Calculated properties

| compound | space group | theory | remark | ratio of bulk to shear moduli (K/G) | longitudinal sound velocity [km/s] | shear wave velocity [km/s] | mean sound speed [km/s] | Debye temperature (Θ_D) [K] | lower limit of lattice thermal conductivity [W m⁻¹ K⁻¹] |
|---|---|---|---|---|---|---|---|---|---|
| CrTa2O5N | No. 1 | r²SCAN+U | - | 2.06 | 6.80 | 3.69 | 4.12 | 548 | 1.6 |
| Ba2V(BO3)2 | No. 12 | r²SCAN+U | - | 3.04 | 5.10 | 2.44 | 2.74 | 350 | 1.0 |
| MnVAsO6 | P-31c | r²SCAN+U | - | 2.16 | 6.73 | 3.60 | 4.03 | 548 | 1.6 |
| La3HfP5 | P63/mcm | r2SCAN | metallic, and in good metals electrons carry most of the heat | 1.73 | 4.78 | 2.73 | 3.03 | 320 | 0.72 |
| Ho2Pt | No. 62 | r2SCAN | metallic, and in good metals electrons carry most of the heat | 3.02 | 3.07 | 1.47 | 1.65 | 170 | 0.40 |
| CaCu2In3 | No. 63 | r2SCAN | metallic, and in good metals electrons carry most of the heat | 2.36 | 3.68 | 1.92 | 2.15 | 230 | 0.54 |
| Y4RhAu3 | No. 123 | r2SCAN | metallic, and in good metals electrons carry most of the heat | 2.98 | 3.84 | 1.85 | 2.08 | 220 | 0.53 |
| Sc2MgNb | No. 65 | r2SCAN | metallic, and in good metals electrons carry most of the heat | 2.39 | 5.07 | 2.63 | 2.95 | 313 | 0.73 |
| Ho2Fe17C3 | R-3m | r2SCAN | metallic, and in good metals electrons carry most of the heat | 1.88 | 5.75 | 3.21 | 3.57 | 459 | 1.3 |
| Na2BaCoV2O8 | No. 147 | r²SCAN+U | - | 2.33 | 5.44 | 2.84 | 3.18 | 400 | 1.1 |
| Sc6P2Se3S | No. 12 | r2SCAN | metallic, and in good metals electrons carry most of the heat | 1.50 | 6.43 | 3.82 | 4.23 | 469 | 1.1 |
| C14H28CoNa2O20 | P-1 | r²SCAN+U+rVV10 | - | 2.18 | 5.04 | 2.69 | 3.01 | 437 | 1.4 |
| cubic lithium bismuthide | - | r2SCAN | - | 1.25 | 3.48 | 2.16 | 2.38 | 267 | 0.61 |
| Ca4Bi6O13 | Amm2 | r2SCAN | - | 2.22 | 3.79 | 2.01 | 2.24 | 264 | 0.68 |
| ordered Sr0.7Ca0.3 | No. 12 | r2SCAN | metallic, and in good metals electrons carry most of the heat | 1.66 | 3.28 | 1.89 | 2.10 | 168 | 0.28 |
| CeBr2Cl2 | No. 13 | r²SCAN+rVV10 | - | 2.31 | 2.08 | 1.09 | 1.22 | 113 | 0.23 |
| Ti3Ta3Sn2 | R32 | r2SCAN | metallic, and in good metals electrons carry most of the heat | 3.63 | 4.37 | 1.96 | 2.21 | 251 | 0.67 |
| BaMg2PtIn | No. 107 | r2SCAN | metallic, and in good metals electrons carry most of the heat | 3.12 | 3.27 | 1.55 | 1.74 | 175 | 0.40 |
| LaMnGeO5 | No. 2 | r²SCAN+U | - | 2.24 | 5.93 | 3.14 | 3.50 | 447 | 1.2 |
| Rb3GePSe7 | No. 2 | r²SCAN+rVV10 | - | 1.98 | 2.60 | 1.43 | 1.59 | 150 | 0.30 |
| LaMoGe3 | P63/mmc | r2SCAN | metallic, and in good metals electrons carry most of the heat | 1.54 | 5.36 | 3.16 | 3.50 | 385 | 0.89 |
| SrHfS3 | C2/m | r2SCAN | - | 1.61 | 4.18 | 2.44 | 2.71 | 278 | 0.60 |
| C7H6N2 | No. 4 | r²SCAN+rVV10 | - | 1.68 | 4.01 | 2.31 | 2.56 | 365 | 1.1 |
| Mg2PdSn | No. 123 | r2SCAN | metallic, and in good metals electrons carry most of the heat | 3.79 | 3.88 | 1.72 | 1.94 | 215 | 0.56 |